Calculated properties

the Bethe-Salpeter equation (on r2SCAN's bands) run on KBCl4 (potassium tetrachloroborate) [Pnma, #62], gap: G0W0 finished: binding energy of the lowest singlet exciton by the Bethe-Salpeter equation = 1.781 eV, height of the first bright exciton above the lowest singlet = 620 meV, separation of the lowest singlet from the first that isn't dark = 3 meV, total oscillator strength of the first bright exciton = 0.39 per nm³, best-polarised oscillator strength of the first bright exciton = 1.2 per nm³, height of the lowest singlet exciton above the lowest triplet = 470.3 meV
the Bethe-Salpeter equation (on r2SCAN's bands) run on K2YInCl6 [Fm-3m, #225] finished: binding energy of the lowest singlet exciton by the Bethe-Salpeter equation = 0.675 eV, height of the first bright exciton above the lowest singlet = 0.000 meV, height of the lowest singlet exciton above the lowest triplet = 715.5 meV
the Bethe-Salpeter equation (on r2SCAN's bands) run on Rb2PtC2 [P-3m1, #164] finished: binding energy of the lowest singlet exciton by the Bethe-Salpeter equation = 0.305 eV, height of the first bright exciton above the lowest singlet = 38 meV, separation of the lowest singlet from the first that isn't dark = 0.000 meV, total oscillator strength of the first bright exciton = 5.40 per nm³, best-polarised oscillator strength of the first bright exciton = 16.2 per nm³, height of the lowest singlet exciton above the lowest triplet = 110.6 meV
the Bethe-Salpeter equation (on r2SCAN's bands) run on BeP2O4F4 [C2], gap: G0W0 finished: binding energy of the lowest singlet exciton by the Bethe-Salpeter equation = 2.322 eV, height of the first bright exciton above the lowest singlet = 336 meV, separation of the lowest singlet from the first that isn't dark = 0.000 meV, total oscillator strength of the first bright exciton = 0.12 per nm³, best-polarised oscillator strength of the first bright exciton = 0.4 per nm³, height of the lowest singlet exciton above the lowest triplet = 375.1 meV
the Bethe-Salpeter equation (on r2SCAN's bands) run on monoclinic lithium indium chloride finished: binding energy of the lowest singlet exciton by the Bethe-Salpeter equation = 1.256 eV, height of the first bright exciton above the lowest singlet = 136 meV, separation of the lowest singlet from the first that isn't dark = 136 meV, total oscillator strength of the first bright exciton = 0.55 per nm³, best-polarised oscillator strength of the first bright exciton = 1.6 per nm³, height of the lowest singlet exciton above the lowest triplet = 202.7 meV
the Bethe-Salpeter equation (on r2SCAN's bands) run on K2Be2O3 [I213], gap: G0W0 finished: binding energy of the lowest singlet exciton by the Bethe-Salpeter equation = 0.999 eV, height of the first bright exciton above the lowest singlet = 447 meV, separation of the lowest singlet from the first that isn't dark = 447 meV, height of the lowest singlet exciton above the lowest triplet = 105.9 meV
the Bethe-Salpeter equation (on r2SCAN's bands) run on Li3GaAl2O6 [Pna2_1, #33] finished: binding energy of the lowest singlet exciton by the Bethe-Salpeter equation = 0.737 eV
the Bethe-Salpeter equation (on r2SCAN's bands) run on KAcS2 [Fd-3m, #227] finished: binding energy of the lowest singlet exciton by the Bethe-Salpeter equation = 0.400 eV, height of the first bright exciton above the lowest singlet = 149 meV, separation of the lowest singlet from the first that isn't dark = 121 meV, height of the lowest singlet exciton above the lowest triplet = 80.2 meV
the Bethe-Salpeter equation (on r2SCAN's bands) run on ordered Na0.5Li0.5VO3 [C2/c, #15] finished: binding energy of the lowest singlet exciton by the Bethe-Salpeter equation = 2.047 eV, height of the first bright exciton above the lowest singlet = 0.000 meV, separation of the lowest singlet from the first that isn't dark = 0.000 meV, total oscillator strength of the first bright exciton = 0.15 per nm³, best-polarised oscillator strength of the first bright exciton = 0.4 per nm³, height of the lowest singlet exciton above the lowest triplet = 331.8 meV
the Bethe-Salpeter equation (on r2SCAN's bands) run on Na2ZrBr6 [P-31m, #162] finished: binding energy of the lowest singlet exciton by the Bethe-Salpeter equation = 1.489 eV, height of the first bright exciton above the lowest singlet = 380 meV, total oscillator strength of the first bright exciton = 0.18 per nm³, best-polarised oscillator strength of the first bright exciton = 0.5 per nm³, height of the lowest singlet exciton above the lowest triplet = 141.7 meV
the Bethe-Salpeter equation (on r2SCAN's bands) run on GeCl4 (germanium tetrachloride) [P-43m, #215] finished: binding energy of the lowest singlet exciton by the Bethe-Salpeter equation = 2.068 eV, height of the first bright exciton above the lowest singlet = 511 meV, total oscillator strength of the first bright exciton = 1.23 per nm³, height of the lowest singlet exciton above the lowest triplet = 424.0 meV
the Bethe-Salpeter equation (on r2SCAN's bands) run on malayaite (CaSnSiO5) finished: binding energy of the lowest singlet exciton by the Bethe-Salpeter equation = 0.625 eV, height of the first bright exciton above the lowest singlet = 370 meV, separation of the lowest singlet from the first that isn't dark = 370 meV, total oscillator strength of the first bright exciton = 0.74 per nm³, best-polarised oscillator strength of the first bright exciton = 2.2 per nm³, height of the lowest singlet exciton above the lowest triplet = 183.1 meV